Computed values

According to DFT (r2SCAN), SrAu₄Cd₂ (space group I4/mmm, no. 139) has an energy above the ground-state hull of 0.0 meV atom⁻¹, an atomization energy per atom of 3.03 eV atom⁻¹, a DOS at EF of 0.23 per eV per atom, an unrenormalized Sommerfeld coefficient γ0 of 3.78 mJ/(mol K²), a theoretical density of 12.39 g/cc and an E_form (SOC) of -0.504 eV atom⁻¹.